| Formula | Symmetry | System | Theory | Remark | Result |
|---|---|---|---|---|---|
| vertical ZrSe₃/ZrSe₂ heterostructure of monolayers | - | - | r2SCAN+rVV10 with HSE06 band edges | this method failed a lab check: barrier for holes | valence band offset ΔEv (positive if lower in the top layer) -0.176 eV |
| Pd6 Pt7 Y4 | Im3̄m | - | DFT (r2SCAN) | - | Drude plasma energy ħΩ_p 3.01 eV; rms Fermi velocity ⟨v_F²⟩^(1/2) 4.56 ×10⁵ m/s; ρ0 × λ 26.0 ×10⁻¹⁶ Ω m² |
| Ni3GeS | Pmc21 | - | r2SCAN+rVV10 | - | crystal density 6.99 g/cm3; formation energy ΔEcp relative to the most competing phases 48 meV/atom; cohesion energy 4.70 eV/atom; density of states at the Fermi energy 0.48 per eV per atom |
| cubic HfW₂O₈ | - | - | DFT (r2SCAN) | - | Fröhlich coupling constant α for holes 7.54; average LO phonon energy 54 meV |
| Cu1 H6 Ir1 K2 | P3̄m1 | - | PBEsol+SOC | - | computed VBM–CBM gap 1.65 eV |
| Al1 Cu8 Ga2 | C2/m | - | DFT (r2SCAN) | - | u_rms(Cu) along a at 298 K 0.087 Å; u_rms(Cu) along b at 298 K 0.083 Å; rms displacement of Cu along c at 298 K 0.085 Å; u_rms(Ga) along a at 298 K 0.085 Å; u_rms(Ga) along b at 298 K 0.081 Å; rms displacement of Ga along c at 298 K 0.082 Å |
| Ge2 S1 Se3 Sn2 | R3m | +0.75% uniaxial deformation along [112̄0] | DFT (r2SCAN) | - | lowest q = 0 optical phonon frequency ν_opt (minus sign if imaginary) 38.01 cm-1 |
| Eu1 P1 S4 Tl1 | Pnma | - | r2SCAN+rVV10 | - | electron effective mass for density of states calculations 0.73 m0; effective density of states for electrons at T = 300 K 1.6e+19 cm⁻³; energy of the next same-spin conduction band above the lowest conduction band 0.41 eV; energy offset ΔE to the next same-spin valence band 0.00 eV |
| Al1 Si2 Sr1 | P3̄m1 | neutral vacant aluminum site, simulation box of 32 atoms | DFT (PBEsol) | - | DOS within ~0.4 eV of EF 0.340 states/eV per atom |
| orthorhombic ZnAs | - | - | vdW-DF2 | - | enthalpy of formation -0.16 eV/atom |
| tungstenite (WS₂) | P6₃/mmc | tin substitutional on sulfur | hybrid DFT (HSE06) | - | E(+/0) - E_VBM 0.00 eV; donor ionization energy (+/0) 1.59 eV; acceptor ionization energy (0/-) 0.67 eV; E_CBM - E(0/-) 0.92 eV; E(-/2-) - E_VBM 1.19 eV; E_CBM - E(-/2-) 0.40 eV |
| Cd2ScN | R-3m | - | OFR2 | - | computed VBM–CBM gap 0.00 eV |